Within r2SCAN+U, orthorhombic magnesium tungsten oxide (MgW2O6) in Pmn21, orthorhombic is found to have an energy separation to the next valence band of the same spin of 0.25 eV.